{"formula": "tetragonal BaCl2Hg2O2", "sg": "P4/mbm, no. 127", "xc": "r2SCAN", "chlorine 3p occupation number per atom": 5.8, "barycentre of the filled part of the Cl 3p band referenced to the valence band edge E_v [eV]": -1.63}
{"formula": "MgF2 (100) deposited on Bi2O3 (010)", "xc": "r2SCAN+rVV10", "ideal work of separation (W_sep) [J/m2]": 0.462, "closest atomic contact across the interface [Å]": 2.02, "dipole-induced potential shift at the interface [eV]": 1.48}
{"formula": "triclinic C18H12N6NiS4", "sg": "P-1, no. 2", "xc": "r2SCAN+rVV10", "nickel 3d occupation number per atom": 8.7, "barycentre of the filled part of the Ni 3d band referenced to the valence band edge E_v [eV]": -1.91, "carbon 2p occupation number per atom": 2.4, "barycentre of the filled part of the C 2p band referenced to the valence band edge E_v [eV]": -6.32, "nitrogen 2p occupation number per atom": 3.3, "barycentre of the filled part of the N 2p band referenced to the valence band edge E_v [eV]": -5.48}
{"formula": "monoclinic C6H4CaN2O5", "sg": "P2_1/c, no. 14", "xc": "r2SCAN+rVV10", "hydrogen 1s occupation number per atom": 0.5, "barycentre of the filled part of the H 1s band referenced to the valence band edge E_v [eV]": -6.16}
{"formula": "monoclinic BLaS3", "sg": "C2/m, no. 12", "xc": "PBEsol", "remark": "without LO-TO splitting", "highest phonon wavenumber at q = 0 (without LO–TO splitting) [cm⁻¹]": 702}
{"formula": "tetragonal Au3CaSn", "sg": "P4/nmm, no. 129", "xc": "r2SCAN", "Re(ε) at 633 nm": -13, "absorptive part ε_2 of the complex permittivity for 633 nm light": 15}
{"formula": "hexagonal CuGeTm", "sg": "P6_3/mmc, no. 194", "xc": "r2SCAN", "unscreened free-carrier plasma energy ħω_p [eV]": 2.96, "smallest principal Drude plasma energy ħω_p [eV]": 1.98, "lowest-energy plasmon [eV]": 15.27, "plasmonic FOM (−Re ε/Im ε) at 633 nm": 0.16, "solar absorptance of an opaque sample [%]": 46, "visible light transmittance of a 10 nm film [%]": 29}
{"formula": "LaWN3", "sg": "R3c", "xc": "r2SCAN + SOC", "remark": "The undoped crystal's own electrons and holes change the coefficient by 10 μV/K or more up to 10¹⁸ per cm³ at 900 K, and the second set's often at heavier doping and lower temperature too. Those values hang on the gap, and on giving electrons and holes the same relaxation time. r2SCAN usually makes a gap too narrow. HSE06 gives these bands a gap of 1.91 eV", "intrinsic S_aa(900 K) [μV K⁻¹]": -162, "undoped c-axis Seebeck coefficient at 900 K [μV K⁻¹]": -217}
{"formula": "Ni21Ga2B6", "sg": "Fm-3m", "xc": "r2SCAN", "remark": "the magnetic order is undecided", "highest magnetic moment on any atom [Bohr magnetons]": 0.70, "saturation magnetization [T]": 0.08, "abs(P(E_F)) [%]": 34, "magnetic energy difference ΔE = E_other − E_FM (lowest-energy other order) [meV per magnetic atom]": 16}
{"formula": "orthorhombic O3PdSr", "sg": "C222_1, no. 20", "xc": "r2SCAN + SOC", "spin splitting of the valence band [meV]": 23, "valence-band linear Rashba/Dresselhaus spin-splitting coefficient [eV Å]": 0.12, "spin-splitting energy ΔE (CB) [meV]": 12}
{"formula": "tetragonal AgLa6Sn", "sg": "I4/mmm, no. 139", "xc": "r2SCAN", "unscreened free-carrier plasma energy ħω_p [eV]": 2.51, "smallest principal Drude plasma energy ħω_p [eV]": 2.30, "lowest-energy plasmon [eV]": 10.64, "plasmonic FOM (−Re ε/Im ε) at 633 nm": 0.42, "solar absorptance of an opaque sample [%]": 34, "visible light transmittance of a 10 nm film [%]": 23}
{"formula": "tetragonal Fe4Zn8Zr", "sg": "I4/mmm, no. 139", "xc": "r2SCAN", "optical reflectivity R at 450 nm [%]": 54, "optical reflectivity R at 550 nm [%]": 53, "optical reflectivity R at 633 nm [%]": 54, "optical reflectivity R at 650 nm [%]": 54}
{"formula": "orthorhombic BaGePdRuSi", "sg": "C222, no. 21", "case": "superlattice with a 1 + 1 repeat", "xc": "rSCAN", "formation energy [eV/atom]": -0.65}
{"formula": "CrMn2Ir", "sg": "P4/mmm", "xc": "r2SCAN", "shear modulus G [GPa]": 88.4, "Young's modulus [GPa]": 223, "Poisson coefficient": 0.26, "density [g/cm3]": 10.5, "B [GPa]": 155, "universal anisotropic index": 1.5}
{"formula": "Ba4AmO5", "sg": "I4", "xc": "r2SCAN", "electronic DOS at the Fermi energy [per eV per atom]": 0.17}
{"formula": "Ru2VIn", "sg": "Fm-3m", "case": "(311) surface", "xc": "r2SCAN+rVV10", "surface energy per unit area [J/m2]": 2.67}
{"formula": "orthorhombic AgIn3Se5", "sg": "C222_1, no. 20", "xc": "r2SCAN+rVV10", "mean atomic volume [Å^3/atom]": 28.2}
{"formula": "Cu2HgGeSe2S2", "sg": "Fmm2", "xc": "r2SCAN + SOC", "remark": "The undoped crystal's own electrons and holes change the coefficient by 10 μV/K or more up to 10¹⁸ per cm³ at 300 K, up to 10¹⁹ at 600 K and up to 10²⁰ at 900 K, and the second set's often at heavier doping and lower temperature too. Those values, of which some even have their sign reversed, hang on the gap, and on giving electrons and holes the same relaxation time. r2SCAN usually makes a gap too narrow. HSE06 gives these bands a gap of 0.81 eV", "n_i at 300 K [per cm³]": 1.2e+17, "n_i at 600 K [per cm³]": 2.7e+18, "n_i at 900 K [per cm³]": 1.1e+19}
{"formula": "perovskite DyGaO3", "xc": "r2SCAN", "formation energy [eV/atom]": -3.03}
{"formula": "trigonal As2O6Sr", "sg": "P-31m, no. 162", "case": "V_O defect, growth conditions giving the lowest defect formation energy", "xc": "r2SCAN with HSE06 band edges", "formation energy with the Fermi level at midgap [eV]": 1.90}
{"formula": "monoclinic Au5Bi2Ge2", "sg": "C2/m, no. 12", "xc": "r2SCAN", "imaginary part of the interband dielectric function at 0.5 eV": 59, "imaginary part of the interband dielectric function at 0.75 eV": 57, "imaginary part of the interband dielectric function at 1 eV": 50, "imaginary part of the interband dielectric function at 1.25 eV": 39, "imaginary part of the interband dielectric function at 1.5 eV": 34, "imaginary part of the interband dielectric function at 2 eV": 25}
{"formula": "hexagonal Ge3Mn3O15Sr4", "sg": "P6_3/m, no. 176", "xc": "HSE06", "calculated energy band gap [eV]": 0.00}
{"formula": "tetragonal Bi2ClO4Tl", "sg": "P4/mmm, no. 123", "xc": "r2SCAN", "electronic band gap at the r2SCAN level without SOC [eV]": 1.77}
{"formula": "orthorhombic GaLiTiZn", "sg": "Pmmm, no. 47", "xc": "PET-MAD-S 1.6 (machine-learned potential)", "mean atomic volume [Å^3/atom]": 15.1}
{"formula": "LiLuNiSi", "sg": "F-43m", "xc": "B3LYP", "G_Hill [GPa]": 47.94, "E_VRH [GPa]": 123.8, "single-crystal elastic constant C11 [GPa]": 161.6, "single-crystal elastic constant C12 [GPa]": 67.33, "single-crystal elastic constant C44 [GPa]": 48.48, "Poisson's ratio (Voigt–Reuss–Hill average)": 0.291}
{"formula": "orthorhombic MoNb6Rh", "sg": "Cmmm, no. 65", "xc": "PBEsol", "bulk modulus K [GPa]": 211}
{"formula": "amorphous Ge33Sb26Te30S11", "xc": "r2SCAN+rVV10", "remark": "a learned potential made the glass", "density [g/cm3]": 5.413, "Young's modulus [GPa]": 30.793, "mean number of nearest neighbours": 2.990, "mean bond length [Å]": 2.675, "ΔE_form [eV/atom]": 0.028}
{"formula": "rhombohedral DySe2Tl", "sg": "R-3m, no. 166", "case": "n-type carriers", "xc": "HSE06", "thermopower at 900 K for a doping level of 1e+18 cm⁻³ [μV K⁻¹]": -764, "thermopower at 900 K for a doping level of 1e+19 cm⁻³ [μV K⁻¹]": -566, "thermopower at 900 K for a doping level of 1e+20 cm⁻³ [μV K⁻¹]": -368, "thermopower at 900 K for a doping level of 1e+21 cm⁻³ [μV K⁻¹]": -180}
{"formula": "orthorhombic CaPd3Sn", "sg": "Cmcm, no. 63", "xc": "r2SCAN", "maximum ρλ over the transport axes [×10⁻¹⁶ Ω m²]": 24.3}
{"formula": "cubic Co4NbSc", "sg": "F-43m, no. 216", "xc": "MACE-MPA-0 (machine-learned potential)", "G_Hill [GPa]": 60.23, "E_VRH [GPa]": 161.6, "single-crystal elastic constant C11 [GPa]": 234.8, "single-crystal elastic constant C12 [GPa]": 137.4, "single-crystal elastic constant C44 [GPa]": 69.45, "Poisson's ratio (Voigt–Reuss–Hill average)": 0.341}
{"formula": "ScHf4NbSi4", "sg": "P4/m", "xc": "r2SCAN", "minimum Si–Si interatomic distance [Å]": 2.43, "nearest-neighbour Hf–Si distance [Å]": 2.71, "nearest-neighbour Nb–Si distance [Å]": 2.74, "nearest-neighbour Sc–Si distance [Å]": 2.74}
{"formula": "monoclinic Ag2Au8Pd", "sg": "C2/m, no. 12", "xc": "r2SCAN", "imaginary part of the interband dielectric function at 0.5 eV": 54, "imaginary part of the interband dielectric function at 0.75 eV": 13, "imaginary part of the interband dielectric function at 1 eV": 6.4, "imaginary part of the interband dielectric function at 1.25 eV": 5.1, "imaginary part of the interband dielectric function at 1.5 eV": 6.2, "imaginary part of the interband dielectric function at 2 eV": 8.2}